First-principles data

tetragonal Cd4 La1 Mg2 Y1 (P4/mmm, tetragonal)
functional: SevenNet-0 (machine-learned potential)
E<sub>form</sub>: -0.33 eV per atom

Ca2GdTaO6 (Pc)
functional: r2SCAN
E<sub>form</sub>: -3.43 eV per atom

Ta3Nb2W (Cmmm)
functional: PET-MAD-S 1.6 (machine-learned potential)
E<sub>form</sub>: -0.03 eV per atom

VFe3Pt12 (P4/mmm)
functional: r2SCAN
E<sub>form</sub>: -0.36 eV per atom

monoclinic Ge1 K4 P4 S12 (C2/c, monoclinic)
functional: BLYP
remark: it relaxed far from the starting structure
E<sub>form</sub>: -0.69 eV per atom

ScMgRh2Ga2 (P-3m1)
functional: r2SCAN
E<sub>form</sub>: -0.74 eV per atom

orthorhombic Mn1 Ni2 Zr2 (Immm, orthorhombic)
functional: PBEsol
E<sub>form</sub>: -0.28 eV per atom

cubic As7 B8 Sb1 (F-43m, cubic)
functional: r2SCAN
E<sub>form</sub>: -0.02 eV per atom

eta-MgZn2 (P63/mmc)
functional: r2SCAN
E<sub>form</sub>: -0.17 eV per atom
experimental value: formation enthalpy = -32.7 kJ/mol (MgZn2 type (C14), 298 K)

orthorhombic Ni3 Pt3 Ti2 (Pmmm, orthorhombic)
functional: r2SCAN
E<sub>form</sub>: -0.74 eV per atom

rhombohedral Mn4 S1 Te3 (R3m, rhombohedral)
functional: r2SCAN
remark: not the ground state
E<sub>form</sub>: -0.64 eV per atom

tetragonal Be1 Bi4 Cd1 Sn2 (I-4, tetragonal)
functional: PET-OMat-S (machine-learned potential)
E<sub>form</sub>: 0.17 eV per atom

rhombohedral Hf3 N6 W1 (R-3, rhombohedral)
functional: r2SCAN
E<sub>form</sub>: -1.47 eV per atom

hexagonal K2 Se2 (P-62m, hexagonal)
functional: r2SCAN+rVV10
E<sub>form</sub>: -1.11 eV per atom

YScAu2Cd2 (P4mm), 4 + 4 superlattice
functional: r2SCAN
E<sub>form</sub>: -0.57 eV per atom

monoclinic Ge1 In2 Li2 S6 (Cc, monoclinic)
functional: vdW-DF3-opt2
E<sub>form</sub>: -0.81 eV per atom